* tetragonal ordered Mg0.25Hg0.5Zn0.25S (I-42m): HSE06 calculated E_gap 1.83 eV